Simulation summary

* orthorhombic CdZn<sub>2</sub>S<sub>3</sub> (Imm2), +1% (100) biaxial strain: PBE longest distance from S to its first shell of neighbours 2.577 Å, strain normal to the (100) plane -0.768 %